{"compound": "cerium plutonium oxide Ce6PuO12", "space_group": "R-3, no. 148", "method": "r²SCAN+U", "net moment [μB/atom]": 0.42}
{"compound": "Mn3V(PO4)6", "space_group": "R3, no. 146", "method": "r²SCAN+U", "net moment [μB/atom]": 0.06}